First-principles data

[PBEsol against the same mixture relaxed again] Pt₂LaSr₇ (C2, no. 5), compare: mixture: energy in PBEsol above the mixture of its competing phases = 42 meV per atom